First-principles data

GGA-PBEsol run on L21 ZrCu₂Al (remark: without LO-TO splitting) finished: top zone-centre optical mode = 264 cm-1
SevenNet-0 (machine-learned potential) run on Al₆P₅As in P3m1 (remark: without LO-TO splitting) finished: top zone-centre optical mode = 413 cm-1